Simulation summary

crystal & space group & system & theory & remark & result \\
\hline
Mn3O(PO4)3 & P21/m & (001) surface, ending in half a plane of O over O, 2 O, Mn, P, P, Mn, 2 O, O, 2 O, O, P, MnO2, OP, 3 O, O, 2 Mn, O, 3 O, OP, MnO2, P, O, 2 O, O, 2 O, Mn, P, P, Mn, 2 O, O, 2 O and O and, on the other side, ending in half a plane of O over O, P, MnO2, OP, 3 O, O, 2 Mn, O, 3 O, OP, MnO2, P, O, 2 O, O, 2 O, Mn, P, P, Mn, 2 O, O, 2 O, O, P, MnO2, OP, 3 O, O, 2 Mn, O, 3 O, OP, MnO2, P, O, 2 O and O & r2SCAN & - & surface energy γ̄ (mean of top and bottom surfaces) 0.69 J m⁻²; mean surface stress (f_xx + f_yy)/2 (tension positive) 1.2 N/m \\
In3Pd2 & No. 164 & at 300 K & r2SCAN & metallic, and in good metals electrons carry most of the heat; the lattice part leaves out scattering by electrons, so may be too high & electronic thermal conductivity κ_e at 300 K estimated using the Wiedemann-Franz law 84 W m-1 K-1; phonon thermal conductivity along the a axis 2.1 W m-1 K-1; lattice thermal conductivity along the b axis 2.1 W m-1 K-1; lattice thermal conductivity along [001] 2.6 W m-1 K-1 \\
Mn2Mo3O8 & P63mc & - & r2SCAN+U & - & C11 322 GPa; C12 134 GPa; C13 113 GPa; C33 228 GPa; C44 39.7 GPa \\
WB2/α-Ga2O3(0001) interface & - & - & r2SCAN with HSE06 band edges & this method failed its lab check & φ_Bn 0.36 eV; φ_Bp 4.26 eV \\